barium hydride chloride (BaHCl) (P4/nmm) by r2SCAN meta-GGA -> maximum polar LO phonon wavenumber 996 1/cm